LiBiMnCl6 (P-31c)
functional: r2SCAN+U+rVV10
magnetization M: 0.00 μ_B/atom

CaLa2Ag4Al7 (Immm)
functional: r²SCAN
magnetization M: 0.00 μ_B/atom

perovskite potassium copper fluoride (I4/mcm)
functional: optB88-vdW
remark: in its own antiferromagnetic order
magnetization M: 0.00 μ_B/atom

Cs4Ta7Se14 (P6_3/m)
functional: r²SCAN
magnetization M: 0.00 μ_B/atom